We ran r2SCAN with HSE06 band edges on a H interstitial defect in Mg2InSbN4 in Pmn2_1 and found that its transition level above valence band (+1/0) is 2.21 eV and its transition level below conduction band (+1/0) is 0.03 eV.
We ran hybrid DFT (HSE06) on a Se antisite on the Zn site in ordered Cd0.5Zn0.5Se in Pmn2_1 and found that its transition level above valence band (+2/+1) is 0.01 eV, its transition level below conduction band (+2/+1) is 1.84 eV, its transition level above valence band (+1/0) is 0.29 eV, its transition level below conduction band (+1/0) is 1.56 eV, its transition level above valence band (0/-2) is 1.53 eV and its transition level below conduction band (0/-2) is 0.32 eV.